Simulation summary

orthorhombic Cu2CsBr3 [Cmcm, orthorhombic] by r²SCAN+rVV10 -> total magnetic moment 0.00 μB/formula unit
L10 MnGa [P4/mmm] by PBEsol (remark: other calculations of this phase find no net moment) -> total spin moment 2.4 μB per formula unit
orthorhombic IrSn2O6 [Pbcn, orthorhombic] by r²SCAN+rVV10 -> magnetic moment 0.00 μB per formula unit
HgHfF6 [P-6] by r²SCAN -> total magnetic moment per formula unit 0.00 μB
orthorhombic V2BiAuO6 [Pmm2, orthorhombic] by SCAN (remark: another spin order may be lower) -> total magnetic moment 1.65 μB per formula unit
VB2N2 [P63/mmc] by r²SCAN -> magnetic moment 0.00 μB per formula unit
tetragonal AgPd3 [I4/mmm, tetragonal] by r²SCAN -> magnetic moment 0.66 μB per formula unit
tetragonal ZrIn2BaN4 [I-42m, tetragonal] by r²SCAN -> total spin moment per formula unit 0.00 μB